Calculated properties

- Zn2InSbO6 [R3]: r2SCAN bulk modulus 184 GPa